{"formula": "ScTlSe4", "sg": "P4/nbm, tetragonal", "xc": "r²SCAN+rVV10", "effective hole mass parallel to the ab plane [m0]": 0.28}
{"formula": "C84Si9O7 glass (2.307 g/cc)", "xc": "r²SCAN+rVV10", "remark": "a learned potential made the glass", "specific heat capacity in the harmonic approximation at 500 K [J g⁻¹ K⁻¹]": 1.19, "specific heat capacity in the harmonic approximation at 600 K [J g⁻¹ K⁻¹]": 1.33}
{"formula": "CuGe2Sb3", "sg": "Imm2, orthorhombic", "xc": "DFT (PBEsol)", "incompressibility [GPa]": 57}
{"formula": "PdFeY4", "sg": "C2/c, monoclinic", "xc": "DFT (r2SCAN)", "average volume per atom [Å^3/atom]": 26}